Computed values

Task: estimate the PET-MAD-S 1.6 (machine-learned potential) result for Sc$_{3}$SiTeSe in #44.
Answer: cell volume (12 atoms) 268.7 Å³

Task: estimate the r2SCAN result for CuSrKH$_{4}$ in #11.
Answer: cell volume (14 atoms) 227.2 Å³ and volume per atom 16.23 Å³

Q: What does PBE give for VLiO$_{2}$ in #160 (remark: doubtful)?
A: The cell volume (hexagonal axes, Z = 3) is 104.5 Å³ and the volume per atom is 8.707 Å³.

Task: estimate the PBEsol result for CrAlMo$_{4}$N$_{6}$ in #146.
Answer: cell volume (hexagonal axes, Z = 3) 335.4 Å³

Task: estimate the LDA result for zinc-blende gallium arsenide in #216.
Answer: cell volume (8 atoms) 178.6 Å³

Q: What does r2SCAN give for Ba$_{2}$Ge$_{2}$As$_{3}$P in #5?
A: The cell volume is 445.8 Å³ and the number of formula units Z is 2.

Q: What does HSE06 give for Ni2Rh2Pd in Immm (remark: doubtful: the cell isn't fully relaxed)?
A: The cell volume is 135.1 Å³ and the number of atoms in the cell is 10.

Task: estimate the rev-vdW-DF2 result for SnTi$_{2}$S$_{6}$ in #162.
Answer: cell volume 182.8 Å³, number of formula units Z 1 and volume per atom 20.32 Å³